Computed values

compound  symmetry  case  theory  remark  result  lab value
trigonal Ag3In2SbSe6  No. 164  -  DFT-r2SCAN  -  energy above hull 49 meV/atom; cohesive energy 2.98 eV/atom; states at Fermi level 0.14 per eV per atom; unenhanced Sommerfeld coefficient 3.8 mJ/(mol K²); density 6.94 g/cm³; formation energy with spin-orbit coupling -0.385 eV/atom  -
orthorhombic BaSrCu6O8  No. 71  -  PBEsol+DMFT  -  electronic heat capacity coefficient γ 49.50 mJ/(mol K²)  -
monoclinic Ca3TiO5  No. 11  -  PET-MAD, harmonic, on a structure that the potential relaxed and DFT didn't  -  ratio of the lowest phonon gap's upper edge to its lower (1 if there is no gap) by a learned potential 1.01; zero-point energy by a learned potential 62.2 meV per atom; vibrational entropy at 298 K by a learned potential 173.7 J/(mol K)  -
ZrV2N  Cmmm  at 10 GPa  PBEsol+DMFT  -  electronic heat capacity coefficient γ 10.136 mJ/(mol K²)  -
tetragonal Zr2TiRu5B2  No. 127  -  DFT-r2SCAN  -  energy above hull 0.0 meV/atom; cohesive energy 6.73 eV/atom; states at Fermi level 0.53 per eV per atom; unenhanced Sommerfeld coefficient 12.6 mJ/(mol K²); density 9.31 g/cm³  -
tetragonal Cu6TaO8  No. 97  -  DFT-r2SCAN  -  energy above hull 124 meV/atom; cohesive energy 4.77 eV/atom; states at Fermi level 0.31 per eV per atom; unenhanced Sommerfeld coefficient 10.9 mJ/(mol K²); density 6.02 g/cm³; formation energy with spin-orbit coupling -1.162 eV/atom  -
amorphous Zr50N40Ta10  -  -  DFT-r2SCAN  a learned potential made the glass; some cells are partly ordered  vibrational entropy at 300 K 2.92 k_B per atom; zero-point energy 53.4 meV/atom  -
monoclinic Cu4NiSi2S7  No. 5  at a pressure of 3 GPa  PBEsol+DMFT  -  electronic heat capacity coefficient γ 34.66 mJ/(mol K²)  -
tetragonal TiNbSb  No. 139  -  DFT-r2SCAN  -  energy above hull 15 meV/atom; cohesive energy 5.02 eV/atom; states at Fermi level 0.60 per eV per atom; unenhanced Sommerfeld coefficient 4.23 mJ/(mol K²); density 7.40 g/cm³; formation energy with spin-orbit coupling -0.465 eV/atom  -
rhombohedral La3ScAl8  No. 160  -  DFT-r2SCAN  -  energy above hull 37 meV/atom; cohesive energy 4.21 eV/atom; states at Fermi level 0.70 per eV per atom; unenhanced Sommerfeld coefficient 19.8 mJ/(mol K²); density 4.39 g/cm³  -
orthorhombic Hf3Nb2B6  No. 65  -  DFT-r2SCAN  -  energy above hull 9 meV/atom; cohesive energy 7.17 eV/atom; states at Fermi level 0.25 per eV per atom; unenhanced Sommerfeld coefficient 6.4 mJ/(mol K²); density 10.31 g/cm³; formation energy with spin-orbit coupling -0.890 eV/atom  -
orthorhombic MoOs3  No. 59  biaxially strained by -0.75% in the (100) plane  PBEsol+DMFT  -  electronic heat capacity coefficient γ 7.488 mJ/(mol K²)  -
γ-Mg2SiO4  -  -  r2SCAN+U, harmonic, at constant volume  -  harmonic heat capacity at 298 K by r2SCAN+U 114.1 J/(mol K)  heat capacity = 113 J/(mol K) (ringwoodite, 300 K)
monoclinic Ca2MnTiO6  No. 14  -  r2SCAN+U  -  isochoric heat capacity (50 K) 16 J/(mol K); isochoric heat capacity (100 K) 67 J/(mol K); isochoric heat capacity (200 K) 149 J/(mol K); isochoric heat capacity (298 K) 191 J/(mol K); isochoric heat capacity (600 K) 232 J/(mol K); isochoric heat capacity (1000 K) 243 J/(mol K)  -
Hf4Ta2C3As3  C2/c  -  DFT-r2SCAN  -  energy above hull 14 meV/atom; cohesive energy 7.06 eV/atom; states at Fermi level 0.25 per eV per atom; unenhanced Sommerfeld coefficient 7.0 mJ/(mol K²); density 12.19 g/cm³; formation energy with spin-orbit coupling -0.987 eV/atom  -
orthorhombic Ba2CaAl2Ge2  No. 71  -  DFT-r2SCAN  -  energy above hull 33 meV/atom; cohesive energy 3.58 eV/atom; states at Fermi level 0.30 per eV per atom; unenhanced Sommerfeld coefficient 4.90 mJ/(mol K²); density 4.11 g/cm³  -
trigonal ZnScO  No. 147  -  PET-OMat, harmonic, at constant volume, on a structure that the potential relaxed and DFT didn't  -  harmonic heat capacity at 298 K by a learned potential 64.5 J/(mol K)  -
hexagonal CaNi3In2  No. 191  -  PBEsol+DMFT  -  electronic heat capacity coefficient γ 6.882 mJ/(mol K²)  -
KFe2S2  I4/mmm  -  PBEsol+DMFT  -  electronic heat capacity coefficient γ 5.635 mJ/(mol K²)  -
Ta5Rh  P4/mmm  -1% biaxial strain in the (001) plane  PBEsol+DMFT  -  electronic heat capacity coefficient γ 12.252 mJ/(mol K²)  -
orthorhombic Sc6Pd5  No. 65  -  DFT-r2SCAN  -  energy above hull 46 meV/atom; cohesive energy 4.86 eV/atom; states at Fermi level 0.57 per eV per atom; unenhanced Sommerfeld coefficient 14.7 mJ/(mol K²); density 6.35 g/cm³  -
tetragonal Zr2VSi2  No. 127  -  PBEsol+DMFT  -  electronic heat capacity coefficient γ 8.335 mJ/(mol K²)  -
hexagonal Zr2NiSi3  No. 194  -  PBEsol+DMFT  -  electronic heat capacity coefficient γ 5.538 mJ/(mol K²)  -
monoclinic Ti2Ni4Zn3  No. 12  -  DFT-r2SCAN  -  energy above hull 24 meV/atom; cohesive energy 3.95 eV/atom; states at Fermi level 0.42 per eV per atom; unenhanced Sommerfeld coefficient 8.91 mJ/(mol K²); density 7.84 g/cm³  -